Computed values

Li2 Mg1 Si1 (#215) was studied in r²SCAN, where its field gradient Vzz (Si) equals -0.131 ×10²¹ V/m² and its field gradient's asymmetry (Si) equals 0.00.